Mo1 Pt1 Ti3 in Cmcm, no. 63 / DFT (r2SCAN) / main component Vzz of the EFG tensor at Mo -2.16 ×10²¹ V/m² / ηQ(Mo) 0.20 / modulus of the molybdenum nuclear quadrupole coupling e²Qq/h 1.15 MHz / highest ν_NQR(Mo) 0.342 MHz